Calculated properties

We ran PBEsol on Ti₃CdC (#221) and found that its room-temperature resistivity is 33 uOhm cm. We ran r2SCAN on NaCl-type yttrium arsenide (remark: doubtful) and found that its room-temperature resistivity is 35 uOhm cm. When LaHfN₂ (#166) is calculated with r2SCAN, the room-temperature resistivity is 22 uOhm cm. We ran r2SCAN on RaGa₂ (#191) and found that its room-temperature resistivity is 100 uOhm cm. When Sc3SnB (Pm-3m) is calculated with PBEsol, the room-temperature resistivity is 54 uOhm cm. We ran r2SCAN on hcp Mg (P63/mmc) (at 6 GPa) and found that its room-temperature resistivity is 3 uOhm cm. In the lab, Mg (P63/mmc) at ambient pressure shows a resistivity of 4.46 μΩ cm (298 K, 99.80% pure). We ran PBEsol on RuMo (#166) (using the RuRh cell parameters) and found that its room-temperature resistivity is 11 uOhm cm. When Pt₅InGe (#123) is calculated with r2SCAN, the room-temperature resistivity is 16 uOhm cm. When hafnium silicon telluride (#129) is calculated with PBEsol, the room-temperature resistivity is 16 uOhm cm. When YScSb₂ (#166) is calculated with r2SCAN, the room-temperature resistivity is 20 uOhm cm.